First-principles data

compound, space group, theory, electron-phonon coupling λ
tetragonal SrCuSi3, I4mm, linear response in PBEsol, 0.33
tetragonal ThTc2Si2, I4/mmm, linear response in r²SCAN, 0.76
ZrTcSb, I4/mmm, linear response in r²SCAN, 0.64
cubic LaYRh6H2, Fm-3m, linear response in PBEsol, 0.42
tetragonal Nb5W, P4/mmm, linear response in PBEsol, 0.92
LiGa2, P63/mmc, linear response in PBEsol, 0.78
Ti2MoB2, P4/mbm, linear response in PBEsol, 0.35
D019 LaAl3, -, linear response in PBEsol, 0.27
PdAg2H2, P-3m1, linear response in PBEsol, 0.46
cubic Sc3AlO, Pm-3m, linear response in PBEsol, 0.33
tetragonal ThBiPo, P4/nmm, linear response in PBEsol, 0.28
rhombohedral Pb4AsSe3, R-3m, linear response in PBEsol, 0.81